AMSET (r²SCAN's bands fitted to HSE06's, with spin-orbit coupling) predicts that RbAuS in Cmcm (temperature: 300, bands: hse06, carriers: holes, doping: 19) has an AMSET hole mobility along the second-best axis at 300 K of 3 cm² V⁻¹ s⁻¹, a fraction of hole scattering due to polar phonons in the pure crystal at 300 K of 99 %, a μ_p from AMSET at 300 K and 10¹⁹ holes/cm³ of 9 cm² V⁻¹ s⁻¹, an AMSET electrical conductivity at 300 K for a hole concentration of 10¹⁹ cm⁻³ of 14 S/cm and an AMSET thermopower at 300 K for 10¹⁹ cm⁻³ hole doping of 339 μV/K.